We ran r2SCAN+U on Ca8Ni15O20(PO6)(O2)7 (Pm) and found that its unit cell volume is 828.8 Å³ and its number of atoms in the cell is 64.
We ran GGA-PBE on B1 zirconium(III) nitride and found that its unit cell volume is 96.34 Å³, its number of atoms in the cell is 8 and its volume per atom is 12.04 Å³.
When BN (boron nitride) (R-3m) is calculated with rev-vdW-DF2, the unit cell volume (hexagonal axes, 24 atoms) is 213.8 Å³.
When RbAsS2 (Cc) is calculated with Hartree-Fock, the unit cell volume (Z = 4) is 596.8 Å³.
When IrS4 (P21/c) is calculated with r2SCAN+rVV10, the unit cell volume (10 atoms) is 186.2 Å³ and the volume per atom is 18.62 Å³.
When LiOH (P4/nmm) is calculated with HSE06+D3, the unit cell volume is 49.02 Å³ and the number of formula units Z is 2.
When Bi2FeF8 (C2/m) is calculated with r2SCAN+U+rVV10, the unit cell volume (Z = 2) is 261.4 Å³.
We ran r2SCAN+D3(BJ)-ATM+SOC on InGa3P3Sb (P3m1) and found that its unit cell volume (8 atoms) is 187.2 Å³.
We ran r²SCAN on La2NiPd (P21/m) and found that its unit cell volume is 193.7 Å³, its number of formula units Z is 2 and its volume per atom is 24.21 Å³.
When ordered ReS0.5Te1.5 (P-1) is calculated with r2SCAN+D3(BJ)-ATM, the unit cell volume (12 atoms) is 289.8 Å³.
We ran r²SCAN on Ba5Zn2Th2O11 (I4/mmm) and found that its unit cell volume (40 atoms) is 674.4 Å³.
When W3Mo5 (P4/mmm) is calculated with MACE-MPA-0 (machine-learned potential), the unit cell volume is 126.4 Å³ and the number of formula units Z is 1.
When In2H2O2SeS (Pm) is calculated with MACE-MPA-0 (machine-learned potential), the unit cell volume is 136.2 Å³ and the number of formula units Z is 1.
We ran rev-vdW-DF2 on SiC (carborundum) (R-3m) and found that its unit cell volume (hexagonal axes, Z = 12) is 271.0 Å³.
When SrCu2Se2 (I4/mmm) is calculated with PET-OMAD-S (machine-learned potential), the unit cell volume (10 atoms) is 193.9 Å³.
When Mn2CoPd (Fm-3m) is calculated with r²SCAN, the unit cell volume (Z = 4) is 215.4 Å³.
We ran GGA-PBEsol on wurtzite MgSe (P63mc) and found that its unit cell volume (Z = 2) is 104.6 Å³ and its volume per atom is 26.14 Å³.
We ran r²SCAN on Co2Pd6B (P-3m1) and found that its unit cell volume is 124.4 Å³ and its number of atoms in the cell is 9.
We ran r²SCAN on Yb2H2BrCl (P4mm) and found that its unit cell volume (Z = 1) is 107.2 Å³ and its volume per atom is 17.87 Å³.
When Pb4SbSe2Br (I4/mmm) is calculated with HISS, the unit cell volume (16 atoms) is 498.3 Å³.
We ran r²SCAN on TiMoSi4 (C2/m) and found that its unit cell volume (12 atoms) is 164.3 Å³.
When Cd4S2TeSe (P4mm) is calculated with r2SCAN+rVV10 (remark: doubtful: it relaxed to a cell whose proportions differ from the given one's by over 8%), the unit cell volume is 184.5 Å³ and the number of formula units Z is 1.
We ran r²SCAN on V6CrSi (Pm-3) and found that its unit cell volume is 103.3 Å³ and its number of atoms in the cell is 8.
We ran r²SCAN on Mg11Cd6InSe6S12 (P1) and found that its unit cell volume is 1796 Å³ and its number of atoms in the cell is 72.